When Sr3Fe2SnO9 (P-3m1) is calculated with DFT-PBEsol, the magnetic moment per formula unit is 7.37 μB.
When monoclinic SnSc2Sm2SiO (C2/m, monoclinic) is calculated with DFT-r2SCAN (remark: 4f moments left out), the magnetic moment per formula unit is 1.59 μB.
When rhombohedral cobalt aluminide (R-3m, rhombohedral) is calculated with DFT-PBE (remark: doubtful; another spin order may be lower), the magnetic moment per formula unit is 1.31 μB.
When NaAs (P21/c) is calculated with r2SCAN+rVV10, the magnetic moment per formula unit is 0.00 μB.
When tetragonal HfCrN2 (I4_1/amd, tetragonal) is calculated with DFT-r2SCAN, the magnetic moment per formula unit is 2.87 μB.
When trigonal Sr6Ge (P-31m, trigonal) is calculated with DFT-r2SCAN (remark: the magnetic order is undecided), the magnetic moment per formula unit is 2.0 μB.
When triclinic AlGe (P-1, triclinic) is calculated with DFT-r2SCAN, the magnetic moment per formula unit is 0.00 μB.
When V12Co2GaSi (Fm-3) is calculated with DFT-r2SCAN (remark: the magnetic order is undecided), the magnetic moment per formula unit is 0.17 μB.
When tetragonal Sc5BSe4 (I4/m, tetragonal) is calculated with DFT-r2SCAN, the magnetic moment per formula unit is 0.00 μB.
We ran r2SCAN+rVV10 on trigonal La4AsO2 (P3m1, trigonal) (remark: the magnetic order is undecided) and found that its magnetic moment per formula unit is 1.00 μB.
We ran r2SCAN+U on BaMnO2Cl (Cmcm) and found that its magnetic moment per formula unit is 0.00 μB.
We ran DFT-r2SCAN on cubic MgCs2I4 (Fd-3m, cubic) and found that its magnetic moment per formula unit is 0.00 μB.
When orthorhombic CrHfSi (Pnma, orthorhombic) is calculated with DFT (LDA), the magnetic moment per formula unit is 0.00 μB.
We ran DFT-r2SCAN on orthorhombic Ti5Ba2O7N2 (Fmm2, orthorhombic) and found that its magnetic moment per formula unit is 0.00 μB.
We ran DFT-r2SCAN on Na2HgSe4 (I-42d) and found that its magnetic moment per formula unit is 0.00 μB.
When rhombohedral BiYSe3 (R3m, rhombohedral) is calculated with r2SCAN+rVV10, the magnetic moment per formula unit is 0.00 μB.